{"formula": "GdIrSn", "sg": "No. 189", "xc": "r2SCAN", "K0 [GPa]": 126}
{"formula": "ilmenite-type CuVO₃", "sg": "No. 148", "xc": "r2SCAN+rVV10", "K0 [GPa]": 178}
{"formula": "Ba2MgUO6", "sg": "Fm-3m", "xc": "r2SCAN", "K0 [GPa]": 116}
{"formula": "O3-NaScO₂", "xc": "r2SCAN", "K0 [GPa]": 115}
{"formula": "rock-salt ZrN", "sg": "Fm-3m", "xc": "PBE", "K0 [GPa]": 250, "experimental value": "bulk modulus 248 GPa"}
{"formula": "Rb₆Te₂Se", "sg": "No. 71", "xc": "LDA", "K0 [GPa]": 16}
{"formula": "Be4Te3Se", "sg": "P-43m", "xc": "PBEsol", "K0 [GPa]": 64}
{"formula": "LiBF₄", "sg": "No. 9", "xc": "r2SCAN", "K0 [GPa]": 5}
{"formula": "NaCl", "xc": "PBEsol", "K0 [GPa]": 27, "experimental value": "bulk modulus 24 GPa (NaCl structure, 298 K, adiabatic)"}
{"formula": "SmNi2Sn2", "sg": "P21/m", "xc": "PBE", "K0 [GPa]": 97}
{"formula": "CaCd₂P₂", "sg": "No. 12", "xc": "PBEsol", "K0 [GPa]": 64}
{"formula": "Ga₃NAs₂", "sg": "No. 119", "xc": "PET-OMAD-S (machine-learned potential)", "K0 [GPa]": 89}